Simulation summary

Within r2SCAN+rVV10, Ga1 Sb3 Sr3 (space group No. 64) is found to have a calculated minimum direct band gap with spin-orbit coupling of 0.12 eV.